1. AuPd12La4 (#229): r2SCAN number of electrons in occupied 5d states per La atom 2.0, centroid of the occupied La 5d PDOS (EF = 0) -3.07 eV, number of electrons in occupied 4f states per La atom 0.2, centroid of the occupied La 4f PDOS (EF = 0) -2.55 eV, number of electrons in occupied 4d states per Pd atom 9.3, centroid of the occupied Pd 4d PDOS (EF = 0) -2.94 eV
2. discandium carbide (#162): r2SCAN imaginary part of the interband dielectric function at 3 eV 8.5, imaginary part of the interband dielectric function at 5 eV 7.0
3. InIrY2C (#123): r2SCAN real part ε1 of the complex permittivity for 633 nm light 0.01, imaginary part of the dielectric function at 633 nm 16
4. Sm-type thulium: r2SCAN plasma frequency 2.98 eV, rms Fermi velocity ⟨v_F²⟩^(1/2) 3.86 ×10⁵ m/s, product of electrical resistivity ρ and carrier mean free path λ 22.0 ×10⁻¹⁶ Ω m², min. plasma freq. 1.63 eV, largest principal value of ωp 3.46 eV, figure of merit ρλ along the optimal transport axis 16.4 ×10⁻¹⁶ Ω m²
5. brown phase CuNd2BaO5, at T = 600 K: r2SCAN lattice thermal conductivity along the a axis 2.0 W/m-K, κ_lat (b axis) 2.0 W/m-K, κL,c 2.2 W/m-K
6. wurtzite-kesterite CZSiS, sulfur vacancy defect (Vac(S)), Wyck. 2a, frac. coords. 0.62 0.14 0.99: r2SCAN with HSE06 band edges 0–0 transition energy for hole capture starting from charge state -1 2.02 eV, reorganisation energy λ for hole capture by a centre of charge -1 0.43 eV, emission peak energy for radiative hole capture in charge state -1 1.59 eV, emission linewidth at 300 K for hole capture by the -1 charge state 0.36 eV
7. lithium azide (#166), applied [0001]–[1-100] shear of +1.12%: PBEsol static dielectric constant ε0 8.9
8. PtLaCa (#38): r2SCAN average partial charge on calcium by Bader partitioning 1.19 e, average partial charge on lanthanum by Bader partitioning 1.13 e, average partial charge on platinum by Bader partitioning -2.32 e
9. Sn4Rh4Mg3 (#71): r2SCAN Fermi-level density of states 0.50 per eV per atom
10. magnesium substituted for germanium or silicon at the interface of Si0.75Ge0.25 grown on Si(110), 1.19×10¹⁴ cm⁻²: r2SCAN (remark: another sort of site lies lower; the alloy is an ordered stand-in) dopant energy on the Si sublattice deep inside Si0.75Ge0.25, relative to the primary interface site -0.04 eV
11. CdBa2B6O12 (#148): r2SCAN with spin–orbit coupling spin-orbit-induced spin splitting in the valence band 0.00 meV, valence-band linear Rashba/Dresselhaus spin-splitting coefficient 0.00 eV Å, energy separation of the spin-split conduction bands 0.00 meV, CB spin-splitting coefficient α 0.00 eV Å
12. DyMoO4F (P21/c): r2SCAN (remark: without LO-TO splitting) highest phonon wavenumber at q = 0 (without LO–TO splitting) 994 1/cm
13. β-triboron silicide, substitutional aluminum on the silicon site (Al(Si)), 8h site at (0, 0.15, 0.0): r2SCAN with HSE06 band edges (remark: further charges may be stable) number of unpaired electrons per defect of charge 0 1, number of unpaired electrons per defect of charge -1 0.00
14. Fm-3m Fe3Si(110) on Pm-3m Fe4N(110): r2SCAN+rVV10 work of separation 4.17 J/m2, shortest film–substrate distance 2.42 Å, work function of Fe3Si minus that of Fe4N 0.846 eV
15. Ni6Li2O7 (#166): r2SCAN+U+rVV10 calculated energy band gap 3.57 eV
16. Ta3IrN (Cmcm): r2SCAN single-crystal elastic constant C44 0.2 GPa, single-crystal elastic constant C55 112 GPa, single-crystal elastic constant C66 149 GPa
17. Ni3P(100)/AlInAs2(100) [zincblende (110)]: r2SCAN+rVV10 shortest film–substrate distance 2.30 Å, potential step due to the interface dipole 0.25 eV
18. Al4InNi5 (#123): r2SCAN nearest-neighbour bond length d(Ni–Al) 2.45 Å, nearest-neighbour bond length d(Ni–In) 2.73 Å
19. Tc(10-10)/Ti9Se2(010): r2SCAN+rVV10 work of separation 3.31 J/m2, shortest film–substrate distance 2.39 Å, work function of Tc minus that of Ti9Se2 0.55 eV
20. Ni3Ca2O8 (#12): r2SCAN+U shifted to the HSE06 gap index of refraction at 589 nm approximately perpendicular to the bc-plane 2.52, refractive index at 3° from [001] at a wavelength of 589 nm 2.87, refractive index at 589 nm for light polarized along b 2.88
21. Ni5CrSb (#123), 121Sb nuclear gamma resonance (NGR) spectrum: r2SCAN δIS (Sb, rel. to InSb) 1.54 mm/s, e²qQ for Sb 4.09 mm/s, principal component of the electric field gradient at the antimony site -9.33 ×10²¹ V/m², Sb quadrupolar asymmetry parameter ηQ 0.00
22. MnBiRbF6 (#149): r2SCAN+U energy above the hull (EAH) 90 meV atom⁻¹, D_calc 4.30 g/cc, formation energy E_f calculated with spin–orbit coupling (SOC) -2.707 eV per atom
23. SrAgGa2Si (Imm2): r2SCAN plasma frequency 4.52 eV, rms Fermi velocity ⟨v_F²⟩^(1/2) 8.62 ×10⁵ m/s, product of electrical resistivity ρ and carrier mean free path λ 21.5 ×10⁻¹⁶ Ω m², min. plasma freq. 3.48 eV, largest principal value of ωp 5.24 eV, figure of merit ρλ along the optimal transport axis 16.0 ×10⁻¹⁶ Ω m²
24. NiPdGe2Si2 (#166), lattice parameters set to CoNiGe2Si2 values: r2SCAN mean nearest-neighbour (NN) spacing 2.338 Å, average of the 8 shortest interatomic distances from the Pd site 2.409 Å